r²SCAN predicts that CsCl-type TmIr has a Tm-5d N(EF) per eV per Tm atom of 0.13 and an Ir-5d N(EF) per eV per Ir atom of 0.44.
B3LYP gives La16LuBi15O48 in R3, #146 a net magnetic moment μ of 0.00 μB per atom.
r²SCAN predicts that Y5ZrAl3Si6 in Cmmm, #65 has a mean atomic volume of 19.7 Å³ per atom.
r²SCAN gives K2Na3TlO4 in Pnnm an energy offset between the first and second valence bands of 0.00 eV.
r2SCAN+SOC gives HfTiRuZn in I4/mmm, #139 a formation energy per atom of -0.50 eV/atom.
r²SCAN predicts that Ba2SrGe2 in C2/c has an αs (opaque sample) of 59 %, a light transmittance τv of a 10 nm layer of 31 %, a spectral width of the indefinite-permittivity range of 0.00 eV and an average interband ε₂ between 800 and 2500 nm of 10.
rVV10 gives C5H5FIN in P2_1/m, #11 (at 4.5 GPa) a mean atomic volume of 10.6 Å³ per atom.
r²SCAN predicts that Sc2Se3 in Fddd, #70 has a u_rms(Sc) along a at 298 K of 0.095 Å, an rms displacement u_rms of Sc along [010] at T = 298 K of 0.094 Å, an rms displacement of Sc along c at 298 K of 0.090 Å, a u_rms(Se) along a at 298 K of 0.090 Å, an rms displacement u_rms of Se along [010] at T = 298 K of 0.089 Å and an rms displacement of Se along c at 298 K of 0.089 Å.
r2SCAN with HSE06 band edges predicts that a missing S atom in HgZn2S3 in Fdd2, #43 (Wyckoff site 16b, x = 0.02, y = 0.42, z = 0.62, growth conditions minimizing the defect formation energy) (remark: further charges may be stable) has a formation energy in the +2 charge state with the Fermi level at the valence band maximum of -0.35 eV and a formation energy in the 0 charge state with the Fermi level at the valence band maximum of 1.34 eV.
r²SCAN predicts that TiTaGe2Sb2 in P4mm, #99 has an imaginary part of the interband dielectric function at 3 eV of 25 and an imaginary part of the interband dielectric function at 5 eV of 16.
r²SCAN gives CaAl2Se2S2 in Cccm, #66 (temperature: 600 K) a κ_lat of 1.0 W/m·K, a κ_lat without phonon-isotope scattering of 1.0 W/m·K, a lattice thermal conductivity at a grain size of 100 nm of 0.92 W/m·K, a thermal diffusivity α (lattice only) of 0.61 mm²/s, a CV per unit volume of 1.69 MJ/(m³ K) and a heat-capacity-weighted mean anharmonic linewidth relative to frequency (%) of 5.6.
r2SCAN+rVV10 shifted to the HSE06 gap predicts that (NH4)2ZnF4 in P21/c has a long-wavelength refractive index of 1.46, an optical permittivity ε_opt of 2.15, a n at 589 nm of 1.47, a Δn (long-wavelength limit) of 0.013, an optical birefringence at 589 nm of 0.013 and a Vd of 98.
HSE gives Al4BAs5 in R3m, #160 a theoretical band gap of 1.15 eV.
r2SCAN+rVV10 with HSE06 band edges predicts that the B1 lithium fluoride (100)/ReO3-type scandium fluoride (110) heterojunction, fit 2 has a ΔEv (LiF relative to ScF3) of -0.313 eV and a ΔEc (LiF relative to ScF3) of 2.74 eV.
r2SCAN+rVV10 predicts that TlNiS in P2_1/c, #14 has a theoretical band gap of 0.00 eV.
r²SCAN gives NiPt5Zn6 in P2/m, #10 an ωp of 6.73 eV, a root-mean-square Fermi velocity of 10.0 ×10⁵ m/s, a ρ0λ product of 11.7 ×10⁻¹⁶ Ω m², a ħω_p,min of 5.98 eV, a maximum plasma energy ħω_p of 7.98 eV and a product of bulk resistivity and mean free path (ρ0λ) along the optimal axis of 8.59 ×10⁻¹⁶ Ω m².